{"formula": "Al5BaLa4", "sg": "No. 123", "xc": "r²SCAN", "wavelength (dip in reflectance) [nm]": 600, "reflectance (dip in reflectance) [%]": 58}
{"formula": "SrAuSi3", "sg": "I4mm", "xc": "r²SCAN", "wavelength (dip in reflectance) [nm]": 690, "reflectance (dip in reflectance) [%]": 49}
{"formula": "AgNiZn2", "sg": "No. 166", "xc": "r²SCAN", "wavelength (dip in reflectance) [nm]": 540, "reflectance (dip in reflectance) [%]": 51}
{"formula": "BaSiZn", "sg": "No. 47", "xc": "r²SCAN", "wavelength (dip in reflectance) [nm]": 520, "reflectance (dip in reflectance) [%]": 34}
{"formula": "BeFe2W", "sg": "No. 225", "xc": "r²SCAN", "wavelength (dip in reflectance) [nm]": 460, "reflectance (dip in reflectance) [%]": 51}
{"formula": "CuIrTiZn", "sg": "No. 119", "xc": "r²SCAN", "wavelength (dip in reflectance) [nm]": 460, "reflectance (dip in reflectance) [%]": 51}
{"formula": "Ga2NiPt4Sc", "sg": "No. 123", "xc": "r²SCAN", "wavelength (dip in reflectance) [nm]": 440, "reflectance (dip in reflectance) [%]": 49}
{"formula": "Ba2CaGe4Zn3", "sg": "No. 115", "xc": "r²SCAN", "wavelength (dip in reflectance) [nm]": 520, "reflectance (dip in reflectance) [%]": 44}
{"formula": "IrLaSn2", "sg": "No. 63", "xc": "r²SCAN", "wavelength (dip in reflectance) [nm]": 420, "reflectance (dip in reflectance) [%]": 38}
{"formula": "InMo2Ti3", "sg": "No. 123", "xc": "r²SCAN", "wavelength (dip in reflectance) [nm]": 410, "reflectance (dip in reflectance) [%]": 50}
{"formula": "GaHf4N2P", "sg": "No. 187", "xc": "r²SCAN", "wavelength (dip in reflectance) [nm]": 490, "reflectance (dip in reflectance) [%]": 51}
{"formula": "CuIn3Mg3Pd2", "sg": "No. 189", "xc": "r²SCAN", "wavelength (dip in reflectance) [nm]": 560, "reflectance (dip in reflectance) [%]": 59}
{"formula": "AlC2GaMo4", "sg": "No. 187", "xc": "r²SCAN", "wavelength (dip in reflectance) [nm]": 490, "reflectance (dip in reflectance) [%]": 36}
{"formula": "Ca2GaSi", "sg": "No. 38", "xc": "r²SCAN", "wavelength (dip in reflectance) [nm]": 480, "reflectance (dip in reflectance) [%]": 37}
{"formula": "AgAu2La", "sg": "No. 225", "xc": "r²SCAN", "wavelength (dip in reflectance) [nm]": 620, "reflectance (dip in reflectance) [%]": 54}
{"formula": "Ga3Pt2Y", "sg": "No. 191", "xc": "r²SCAN", "wavelength (dip in reflectance) [nm]": 410, "reflectance (dip in reflectance) [%]": 37}